Computed values

rhombohedral Al3 Ga3 In1 P7 [No. 160] by PBEsol -> unit cell volume (hexagonal axes, Z = 3) 881.6 Å³, volume per atom 20.99 Å³
monoclinic Hf1 O8 Sn2 Zr1 [No. 6] by SevenNet-l3i5 (machine-learned potential) -> unit cell volume 146.2 Å³, number of formula units Z 1
cubic Ba1 Pd1 Zn3 [No. 221] by r2SCAN -> unit cell volume 117.0 Å³, number of formula units Z 1
LaSc2S4Br [P4/mmm] by MACE-MPA-0 (machine-learned potential) -> unit cell volume (8 atoms) 240.9 Å³, volume per atom 30.11 Å³
TiSnTe4 [P3m1] by LDA -> unit cell volume 169.8 Å³, number of formula units Z 1, volume per atom 28.31 Å³
tetragonal Cu1 Ni3 [No. 139] by MACE-MPA-0 (machine-learned potential) -> unit cell volume 89.46 Å³, number of atoms in the cell 8
TbNb6Sn6 [P6/mmm] by r2SCAN -> unit cell volume 278.1 Å³, number of atoms in the cell 13
Ti3P-type Nb$_{3}$Si [No. 86] by r2SCAN -> unit cell volume 544.5 Å³, number of atoms in the cell 32
tetragonal Au3 La2 Mg1 Zn4 [No. 115] by r2SCAN -> unit cell volume (10 atoms) 209.0 Å³
rhombohedral Cd1 O4 Zn3 [No. 160] by HSE06 -> unit cell volume (hexagonal axes) 310.2 Å³, number of formula units Z 3
rhombohedral YAlO$_{3}$ (yttrium monoaluminate) [No. 167] by SevenNet-l3i5 (machine-learned potential) -> unit cell volume (hexagonal axes) 312.4 Å³, number of atoms in the cell 30
monoclinic B4 Ti3 V1 [No. 6] by PBE -> unit cell volume (Z = 1) 81.97 Å³
Al2SnSe [I-42d] by LAK -> unit cell volume (Z = 4) 447.9 Å³, volume per atom 27.99 Å³
tetragonal Au1 Bi2 Cu1 O2 S2 [No. 115] by rev-vdW-DF2 -> unit cell volume (Z = 1) 136.1 Å³
cubic Hf1 Pt1 Zn2 [No. 216] by PBEsol -> unit cell volume (16 atoms) 249.6 Å³, volume per atom 15.60 Å³
hexagonal Ag1 Ga1 Mn1 [No. 194] by PET-OMat-S (machine-learned potential) -> unit cell volume (6 atoms) 96.20 Å³
SnC [P63mc] by WC -> unit cell volume 130.9 Å³, number of atoms in the cell 8
beta-tin elemental silicon by revTPSS -> unit cell volume 59.27 Å³, number of atoms in the cell 4
cubic Cd1 Se4 Zn3 [No. 215] by r2SCAN+rVV10 -> unit cell volume (8 atoms) 190.8 Å³
Gd15TiO24 [C2] by r2SCAN -> unit cell volume 1234 Å³, number of formula units Z 2
triclinic Ba4 S7 Se1 Si2 [No. 1] by PET-OMat-S (machine-learned potential) -> unit cell volume (14 atoms) 401.1 Å³, volume per atom 28.65 Å³
Ca3NP [Pm-3m] by PBE -> unit cell volume (5 atoms) 105.4 Å³, volume per atom 21.08 Å³
rutile HfO2 [P42/mnm] by PBE -> unit cell volume 76.63 Å³, number of formula units Z 2, volume per atom 12.77 Å³
rock-salt LaP [Fm-3m] by r2SCAN+rVV10 -> unit cell volume (8 atoms) 221.4 Å³, volume per atom 27.68 Å³